Compound, Space group, Theory, Remark, Result
AlBNAs, Pmm2, MS-B86bl, -, unit cell volume 49.15 Å³; number of formula units Z 1
GdCo2Ge2 (gadolinium cobalt germanide), I4/mmm, DFT-HSE06, not the ground state; doubtful: the cell isn't fully relaxed, unit cell volume 163.2 Å³; number of atoms in the cell 10
K2TeS4, C2/m, r2SCAN+rVV10, -, unit cell volume 369.3 Å³; number of formula units Z 2; volume per atom 26.38 Å³
VTaC (vanadium tantalum carbide), P21/m, DFT-HSE06, -, unit cell volume (6 atoms) 73.62 Å³